Co2 La1 Si2 Y1 [#99]
functional: r2SCAN
compression modulus: 70 GPa

F7 Gd2 Rb1 [#65]
functional: r2SCAN
compression modulus: 54 GPa